Simulation summary

1. orthorhombic cesium erbium cadmium telluride CsErCdTe3 (Cmcm, #63), magnesium atom occupying an erbium lattice site (Mg_Er), under the most favorable growth conditions for the defect: r2SCAN+rVV10 with HSE06 band edges (remark: further charges may be stable) ΔE_f(q = +1) with the Fermi energy at the VBM 0.92 eV, ΔE_f(q = 0) with the Fermi energy at the VBM 0.67 eV, ΔE_f(q = -1) with the Fermi energy at the VBM 1.03 eV
2. rhombohedral barium cyanamide, barium vacancy (V_Ba), under the most favorable growth conditions for the defect: r2SCAN with HSE06 band edges (remark: further charges may be stable; By its imaginary polar vibration the perfect crystal would distort at 0 K, and these numbers are for the undistorted form) ΔE_f(q = -1) with the Fermi energy at the VBM 5.84 eV, ΔE_f(q = -2) with the Fermi energy at the VBM 7.38 eV
3. tetragonal Ag2HgGeS4 (I-42m, #121), germanium-on-mercury antisite defect (Ge_Hg), under the most favorable growth conditions for the defect: r2SCAN with HSE06 band edges (remark: further charges may be stable) ΔE_f(q = +2) with the Fermi energy at the VBM -0.33 eV, ΔE_f(q = +1) with the Fermi energy at the VBM 0.33 eV, ΔE_f(q = 0) with the Fermi energy at the VBM 0.84 eV
4. monoclinic strontium vanadium nitride Sr2VN3 (C2/c, #15), carbon atom occupying a nitrogen lattice site (C_N), 4e (0, 0.55, 0.25), under optimal growth conditions for forming this defect: r2SCAN with HSE06 band edges (remark: further charges may be stable) ΔE_f(q = 0) with the Fermi energy at the VBM 1.65 eV, ΔE_f(q = -1) with the Fermi energy at the VBM 2.48 eV